Within PBE, MgGePBi in R3m is found to have a volume of the unit cell (hexagonal axes, Z = 3) of 317.9 Å³. Within r²SCAN, Pb3BeN2O in P4/mmm, No. 123 is found to have a volume of the unit cell (Z = 1) of 119.3 Å³ and a volume per atom of 17.04 Å³. Within HISS+SOC, Sc2Ir3Zn in P-3m1 is found to have a volume of the unit cell of 91.90 Å³ and a number of formula units Z of 1. MnCoNi2B4 in Pm, No. 6 was studied in PBE, where its volume of the unit cell (Z = 1) equals 64.02 Å³. CdSnSb2 in I-42d, No. 122 was studied in LDA, where its volume of the unit cell equals 525.0 Å³ and its number of atoms in the cell equals 16. Within r²SCAN, Y7B3 in R-3m, No. 166 is found to have a volume of the unit cell (hexagonal axes, Z = 3) of 801.6 Å³. HgV2O6 in C2/m, No. 12 was studied in PBEsol, where its volume of the unit cell equals 253.3 Å³ and its number of atoms in the cell equals 18. Within PBEsol, Nb6V in C2/m, No. 12 is found to have a volume of the unit cell (14 atoms) of 236.7 Å³. InB2P2As in I-4m2, No. 119 was studied in PET-OMat-S (machine-learned potential), where its volume of the unit cell (Z = 2) equals 198.7 Å³ and its volume per atom equals 16.56 Å³. ordered Zr0.5Ti0.5N in R-3m, No. 166 was studied in SevenNet-0 (machine-learned potential), where its volume of the unit cell (hexagonal axes) equals 131.6 Å³ and its number of atoms in the cell equals 12. NiGa2Sb3 in P21, No. 4 was studied in r2SCAN+rVV10, where its volume of the unit cell (12 atoms) equals 264.1 Å³. MgBePb2As4 in I-4, No. 82 was studied in PBEsol, where its volume of the unit cell (16 atoms) equals 412.6 Å³. Cs2AuAs in Cmcm, No. 63 was studied in r²SCAN, where its volume of the unit cell (Z = 4) equals 593.2 Å³. DyHO2 in P21/m, No. 11 was studied in r²SCAN, where its volume of the unit cell equals 89.01 Å³, its number of atoms in the cell equals 8 and its volume per atom equals 11.13 Å³. Sn3Pb5Si4 in P3m1, No. 156 was studied in PET-MAD-S 1.6 (machine-learned potential) (remark: doubtful: it relaxed to a cell whose proportions differ from the given one's by over 8%), where its volume of the unit cell (Z = 1) equals 373.6 Å³. Within PBE, ScTaO4 in C2/c, No. 15 is found to have a volume of the unit cell of 271.5 Å³ and a number of formula units Z of 4. Si2Se in Pmmn, No. 59 was studied in optB86b-vdW, where its volume of the unit cell (6 atoms) equals 131.8 Å³. Cs2NaLiF4 in C2 was studied in r²SCAN, where its volume of the unit cell equals 317.4 Å³ and its number of atoms in the cell equals 16. Ta5W3 in R32, No. 155 was studied in PET-OMAD-S (machine-learned potential), where its volume of the unit cell (hexagonal axes) equals 412.3 Å³ and its number of atoms in the cell equals 24. Within PBEsol, PbCdTe2 in R-3m, No. 166 is found to have a volume of the unit cell (hexagonal axes) of 360.7 Å³ and a number of atoms in the cell of 12. half-Heusler ScNiSb in F-43m, No. 216 was studied in LAK, where its volume of the unit cell (12 atoms) equals 233.8 Å³. Within r²SCAN, LiPbVO5 in C2/c is found to have a volume of the unit cell (32 atoms) of 449.9 Å³. NiCuIn2 in P-6m2, No. 187 was studied in HSE06, where its volume of the unit cell equals 68.79 Å³, its number of atoms in the cell equals 4 and its volume per atom equals 17.20 Å³. Within SevenNet-l3i5 (machine-learned potential), CaCu5-type LaCu5 is found to have a volume of the unit cell (6 atoms) of 95.08 Å³. CsSrH3 in Pm-3m, No. 221 was studied in r2SCAN+rVV10, where its volume of the unit cell equals 112.7 Å³ and its number of formula units Z equals 1. Within HSE06, Nb3Ru in Immm, No. 71 is found to have a volume of the unit cell (8 atoms) of 132.5 Å³. Within Stillinger-Weber (force field), Cd3Zn3TeS3Se2 in Cm, No. 8 is found to have a volume of the unit cell (24 atoms) of 592.9 Å³. Within r²SCAN, La2ScAlSe6 in P4/mmm is found to have a volume of the unit cell (Z = 1) of 252.0 Å³. Y2Mn3NiSi4 in P-4m2, No. 115 was studied in PBEsol, where its volume of the unit cell equals 149.2 Å³ and its number of formula units Z equals 1. YIrSbO in P4/nmm, No. 129 was studied in r²SCAN, where its volume of the unit cell equals 146.9 Å³ and its number of atoms in the cell equals 8. LiIn2GaAs2Se2 in P-4m2 was studied in r2SCAN+rVV10, where its volume of the unit cell equals 203.8 Å³ and its number of formula units Z equals 1. Y2Cu3Ga in Cm, No. 8 was studied in r²SCAN, where its volume of the unit cell (12 atoms) equals 219.0 Å³ and its volume per atom equals 18.25 Å³.